Simulation summary

Q: What does MACE-MPA-0 (machine-learned potential) give for La<sub>2</sub>YLuO<sub>6</sub> (space group P3m1)?
A: The unit cell volume (Z = 1) is 149.8 Å³.

Q: What does rVV10 give for Ge2AsPSe2 (space group P-1)?
A: The volume of the conventional unit cell (12 atoms) is 302.5 Å³ and the volume per atom is 25.20 Å³.

Task: estimate the DFT-PBEsol result for FeCo<sub>4</sub>Ir<sub>7</sub> (space group P2/m).
Answer: volume of the unit cell (Z = 1) 151.1 Å³

Task: estimate the PET-MAD-S 1.6 (machine-learned potential) result for Ti<sub>3</sub>AgS<sub>6</sub> (space group R-3).
Answer: unit-cell volume (hexagonal axes, 30 atoms) 588.9 Å³ and volume per atom 19.63 Å³

Q: What does PET-OMat-S (machine-learned potential) give for TiHf<sub>2</sub>B<sub>6</sub> (space group P6/mmm)?
A: The volume of the conventional unit cell is 85.85 Å³ and the number of atoms in the cell is 9.

Q: What does DFT-r2SCAN give for Ta<sub>2</sub>Al (space group I4/mmm)?
A: The volume of the unit cell is 103.8 Å³ and the number of atoms in the cell is 6.

Q: What does DFT-PBEsol give for Zn<sub>2</sub>HgSSe<sub>2</sub> (space group Cmc2<sub>1</sub>)?
A: The unit cell volume (Z = 4) is 558.1 Å³ and the volume per atom is 23.25 Å³.

Task: estimate the DFT-r2SCAN result for Zr<sub>2</sub>P<sub>2</sub>S (space group P-3m1).
Answer: volume of the conventional unit cell 98.35 Å³, number of formula units Z 1 and volume per atom 19.67 Å³